r²SCAN run on NiRu3Ga4 (Pmmm) finished: total spin moment = 0.00 μB/formula unit
r²SCAN+rVV10 run on Cl2HfZr (R3m) finished: total magnetic moment = 0.00 μB per formula unit
vdW-DF2 run on FeRu (Pm-3m) (remark: other calculations of this phase find no net moment) finished: net moment = 3.19 μB per formula unit
LDA run on CuGaI4 (I-4) finished: net moment = 0.00 μB per formula unit
PBEsol+SOC run on Co2V (Immm) (remark: another spin order may be lower) finished: magnetic moment = 1.24 μB per formula unit
PBEsol run on Au8CoCu (Cmmm) (remark: not the ground state) finished: net magnetic moment = 1.40 μB per formula unit
r²SCAN run on Ag3F12Li4Rb (Im-3) finished: total spin moment per formula unit = 2.0 μB
PBE+U run on B3BaCrO7 (Cmme) (remark: another spin order may be lower) finished: net magnetic moment = 3.0 μB/formula unit
r²SCAN run on Ti3Co2Sn3 (P-62m) finished: magnetic moment = 0.00 μB per formula unit
r²SCAN+rVV10 run on As4Ge2Sc (P-3m1) finished: magnetic moment per formula unit = 0.00 μB
r²SCAN run on CaFeOS (Cmc21) finished: total spin moment per formula unit = 0.00 μB
BLYP run on FePt2Zn (P4/mmm) finished: magnetic moment = 3.43 μB per formula unit
PBEsol run on EuGa2Se4 (Fddd) finished: magnetic moment = 0.00 μB per formula unit
r²SCAN run on Hf2MgN4U (I4/mmm) finished: total spin moment per formula unit = 0.00 μB
r²SCAN run on SrTh2H6 (P-3m1) finished: total spin moment = 0.00 μB per formula unit
r²SCAN run on As3CaLa3 (R3c) finished: magnetic moment per formula unit = 0.00 μB
PBE run on CsB2F7 (Fmm2) finished: magnetic moment = 0.00 μB/formula unit
LDA+U run on Cl2OPu2S (P-4m2) (remark: another spin order may be lower) finished: magnetic moment = 10.00 μB/formula unit
r²SCAN run on Mg2SiO4 (dimagnesium silicate) (P-3m1) finished: magnetic moment per formula unit = 0.00 μB
PBEsol run on Ag5Cr (Cmmm) (remark: another spin order may be lower) finished: net moment = 4.30 μB/formula unit
r²SCAN+rVV10 run on As2CsInSb2 (C2) finished: net moment = 0.00 μB per formula unit
PBE run on Ca7Fe4Ge13 (P4/m) (remark: another spin order may be lower) finished: magnetic moment = 5.11 μB per formula unit
PBEsol+SOC run on CoCrSe2 (P-31m) (remark: doubtful; another spin order may be lower) finished: magnetic moment = 3.66 μB/formula unit
r²SCAN run on AlBiK (C2/c) finished: magnetic moment = 0.00 μB per formula unit
r²SCAN run on BCe2Pt2Rh4 (I4/mmm) finished: magnetic moment = 0.00 μB/formula unit
r²SCAN run on Cs2I5MoO (I4mm) (remark: not the ground state) finished: net magnetic moment per formula unit = 1.00 μB
r²SCAN run on GaSnO(BO3) (Pnma) finished: magnetic moment = 0.00 μB per formula unit
r²SCAN run on Co2Rh2Pt (C2/m) finished: magnetic moment = 6.1 μB per formula unit
PBEsol run on Ba2SrRuO6 (Fm-3m) finished: net magnetic moment per formula unit = 1.94 μB
r²SCAN run on NiBe4Al (F-43m) finished: magnetic moment per formula unit = 0.00 μB
PBE run on FeO6Sr2Ti (P4/mmm) finished: total spin moment = 3.32 μB per formula unit
r²SCAN run on AgCuGdI5 (P-1) (remark: the magnetic order is undecided) finished: net moment = 7.00 μB per formula unit